Computed values

DFT (r2SCAN) run on MoPt4Cu (C2/m) finished: Cu quadrupolar coupling magnitude = 2.80 MHz, highest-frequency Cu NQR line = 1.41 MHz